[DFT (LDA)] aluminum antimonide (AlSb) (Pa-3, cubic): volume of the conventional unit cell = 413.1 Å³, number of formula units Z = 8
[PET-OMAD-S (machine-learned potential)] LiYTe2 (R-3m, rhombohedral): volume of the conventional unit cell (hexagonal axes) = 330.1 Å³, number of formula units Z = 3
[DFT-PBEsol] Cs2Na2SeTe (P4mm, tetragonal): volume of the conventional unit cell = 214.9 Å³, number of atoms in the cell = 6
[DFT (r2SCAN)] Ti4PdBi2 (I4/mcm, tetragonal): volume of the conventional unit cell (28 atoms) = 574.0 Å³
[DFT (r2SCAN)] Ba2ScFeO6 (Fm-3m, cubic) (remark: not the ground state): volume of the conventional unit cell (40 atoms) = 510.4 Å³
[DFT-PBEsol] NaCaP (P-62m, hexagonal): volume of the conventional unit cell (9 atoms) = 200.0 Å³
[PET-OMat-S (machine-learned potential)] Sc4HfZrN4 (C2/m, monoclinic): volume of the conventional unit cell = 284.3 Å³, number of formula units Z = 2, volume per atom = 14.21 Å³
[rev-vdW-DF2] ScSeF (Pmmn, orthorhombic): volume of the conventional unit cell = 123.0 Å³, number of atoms in the cell = 6
[DFT-PBE] cesium tellurate (Cs2TeO4) (P-3m1, trigonal): volume of the conventional unit cell (14 atoms) = 364.4 Å³
[r2SCAN+rVV10] Ta2VS6 (Cm, monoclinic): volume of the conventional unit cell = 345.4 Å³, number of atoms in the cell = 18
[PET-MAD-S 1.6 (machine-learned potential)] MgCdS2 (P3m1, trigonal): volume of the conventional unit cell = 96.09 Å³, number of formula units Z = 1
[DFT-PBEsol] VPd2Zn (P4/mmm, tetragonal): volume of the conventional unit cell = 54.69 Å³, number of formula units Z = 1